First-principles data

At the r2SCAN + SOC level, Ca<sub>2</sub>CoCu<sub>3</sub>Ge<sub>4</sub> (P-4m2) shows a local orbital moment on Co for spin quantisation along the c axis of 0.076 μB and an orbital moment per Co atom (M ∥ a) of 0.075 μB.
At the r2SCAN + SOC level, Ti<sub>8</sub>CoAu<sub>3</sub> (P4/mmm) shows an orbital moment per Co atom (M ∥ a) of 0.037 μB.
At the r2SCAN + SOC level, Cs2InCrCl6 (Fm-3m) shows a Cr orbital moment for magnetization along [1 1 −1] of -0.018 μB and a Cr orbital moment for magnetization along [1 −1 0] of -0.018 μB.
At the r2SCAN + SOC level, V<sub>3</sub>AsTe<sub>3</sub> (P6<sub>3</sub>/m) shows an orbital moment per V atom (M ∥ a) of -0.002 μB.
At the r2SCAN + SOC level, NbWFe<sub>4</sub> (P-3m1) shows a local orbital moment on Nb for spin quantisation along the c axis of -0.006 μB and a local orbital moment on W for spin quantisation along the c axis of -0.048 μB.
At the r2SCAN + SOC level, Ni2Pd8Cu (C2/m) shows a m<sub>orb</sub>(Ni) for M ∥ b of 0.069 μB and a m<sub>orb</sub>(Cu) for M ∥ b of 0.002 μB.
At the r2SCAN + SOC level, VFe2Rh3 (Cmmm) shows a local orbital moment on V for spin quantisation along the c axis of -0.001 μB and an orbital moment per V atom (M ∥ a) of -0.013 μB.
At the r2SCAN + SOC level, Ti<sub>3</sub>Fe<sub>2</sub>Al<sub>3</sub> (P-62m) shows a local orbital moment on Fe for spin quantisation along the c axis of 0.046 μB, an orbital moment per Ti atom (M ∥ a) of -0.010 μB and an orbital moment per Fe atom (M ∥ a) of 0.048 μB.